Calculated properties

Q: What does r²SCAN+rVV10 give for a Mg(0001) [P63/mmc]/Mg2GeO4(110) [Fd-3m] stack (remark: this method failed a lab check: work of separation)?
A: The work of separation is 2.30 J/m².

Task: estimate the r²SCAN+rVV10 result for a Rh(111) [Fm-3m]/W2C(010) [Pbcn] stack.
Answer: work of separation 5.57 J/m², shortest distance across 2.06 Å and contact potential 0.51 eV

Q: What does r²SCAN+rVV10 give for Fm-3m K2SiF6(111) on P63/mmc MoS2(0001)?
A: The work of separation is 0.238 J/m², the shortest distance across is 3.26 Å and the interface dipole is -0.281 eV.

Task: estimate the r²SCAN+rVV10 result for Pm-3m YPd3(111) on Pnma SrCaSn(001) (remark: this method failed a lab check: work of separation).
Answer: work of separation 1.82 J/m²